SrPdIn₂ (112) surface (space group Cmcm, no. 63) by r2SCAN => surface energy σ 0.78 J m⁻²
NiPt₃ (101) surface (space group I4/mmm, no. 139), terminated by half a plane of Ni over Pt by r2SCAN => surface energy σ 1.92 J m⁻²
Bi3TaO7 (space group P-1), (111) surface by r2SCAN+rVV10 => surface energy σ 0.76 J m⁻²
BeSiS₃ (100) surface (space group P4₂/mnm, no. 136) by r2SCAN+rVV10 => surface energy σ 0.45 J m⁻²
NbRu₃Co₂Al₄ (110) surface (space group P4mm, no. 99), slab thickness = 6.4 Å by r2SCAN (remark: doubtful: the cells may be in different spin or electronic states, so their differences needn't come from the stated change) => surface energy σ 2.27 J m⁻²
CaAlGe₂ (101̄2) surface (space group P3̄m1, no. 164) by r2SCAN => surface energy σ 0.63 J m⁻²
Ta₂FeOsAl₂ (011) surface (space group P2₁/m, no. 11) by r2SCAN => surface energy σ 2.68 J m⁻²
Pt₅Pd₄ (001) surface (space group Immm, no. 71), slab thickness = 17.5 Å by PBEsol => surface energy σ 2.16 J m⁻²
Ta₃GaGe₅ (021) surface (space group C2, no. 5) by r2SCAN => surface energy σ 1.60 J m⁻²
CuBiO₃ (100) surface (space group Pnma, no. 62), slab thickness = 9.9 Å by MACE-MPA-0 (machine-learned potential) => surface energy σ 0.28 J m⁻²
InGaAl₂O₆ (001) surface (space group C2/c, no. 15), slab thickness = 10.4 Å by LDA (remark: doubtful: it includes the strain energy of another functional's geometry) => surface energy σ 1.49 J m⁻²
K₂FeF₅ (201̄) surface (space group C2/m, no. 12) by r2SCAN+U => surface energy σ 0.29 J m⁻²
chalcopyrite-type CuPN₂ (102) surface by r2SCAN => surface energy σ 1.65 J m⁻²
LiCa₆LaTi₈O₂₄ (110) surface (space group Pm, no. 6) by r2SCAN => surface energy σ 1.29 J m⁻²
Ag₈Cd₄PdGe₃Te₁₂Se₄ (201̄) surface (space group Cm, no. 8) by r2SCAN+rVV10 => surface energy σ 0.39 J m⁻²
Cu₂SeBr (211) surface (space group I4̄2d, no. 122) by r2SCAN+rVV10 => surface energy σ 0.47 J m⁻²